With r²SCAN+rVV10, we obtain for amorphous Ge47Se53 (remark: a learned potential made the glass) a ρ of 4.69 g/cm^3.